Computed values

compound	symmetry	case	method	remark	Seebeck coefficient at 600 K (doping 1e+18 per cm³) [μV/K]	Seebeck coefficient at 600 K (doping 1e+19 per cm³) [μV/K]	Seebeck coefficient at 600 K (doping 1e+20 per cm³) [μV/K]	Seebeck coefficient at 600 K (doping 1e+21 per cm³) [μV/K]
GaBF4	Pnma, orthorhombic	electron transport	r2SCAN + spin-orbit coupling	-	-635	-437	-245	-96
KC3O4N3	C2/m, monoclinic	positive charge carriers (holes)	r2SCAN + spin-orbit coupling	The undoped crystal's own electrons and holes change the coefficient by 10 μV/K or more up to 10¹⁸ per cm³ at 900 K, and the second set's often at heavier doping and lower temperature too. Those values hang on the gap, and on giving electrons and holes the same relaxation time. r2SCAN usually makes a gap too narrow. HSE06 gives these bands a gap of 1.61 eV	619	421	230	77